Calculated properties

## LaAgOTe in P4/nmm, element: Ag
r2SCAN, harmonic results
high-to-low edge ratio of the lowest-lying vibrational band gap at the r2SCAN level (1 if no gap opens): 1.28
r2SCAN zero-point vibrational energy: 29.7 meV atom⁻¹
r2SCAN vibrational entropy at 298 K: 154.8 J/(mol K)
centroid of the Ag-projected phonon DOS calculated with r2SCAN: 73 cm^-1
silver mean force constant ⟨F⟩ calculated with r2SCAN: 40 N/m
one-dimensional root-mean-square displacement of silver at 0 K from r2SCAN: 0.0499 Å

## Li4ZnTeO6 in C2/m
r2SCAN, harmonic results
high-to-low edge ratio of the lowest-lying vibrational band gap at the r2SCAN level (1 if no gap opens): 1
r2SCAN zero-point vibrational energy: 69.8 meV atom⁻¹
r2SCAN vibrational entropy at 298 K: 200 J/(mol K)

## intermetallic NiBe2 in No. 70
r2SCAN, harmonic results
high-to-low edge ratio of the lowest-lying vibrational band gap at the r2SCAN level (1 if no gap opens): 1
r2SCAN zero-point vibrational energy: 72.7 meV atom⁻¹
r2SCAN vibrational entropy at 298 K: 47.1 J/(mol K)

## intermetallic LaNi2Al3 in No. 191, element: Ni
r2SCAN, harmonic results
high-to-low edge ratio of the lowest-lying vibrational band gap at the r2SCAN level (1 if no gap opens): 1
r2SCAN zero-point vibrational energy: 36.0 meV atom⁻¹
r2SCAN vibrational entropy at 298 K: 183.6 J/(mol K)
centroid of the Ni-projected phonon DOS calculated with r2SCAN: 129 cm^-1
nickel mean force constant ⟨F⟩ calculated with r2SCAN: 66 N/m
one-dimensional root-mean-square displacement of nickel at 0 K from r2SCAN: 0.0503 Å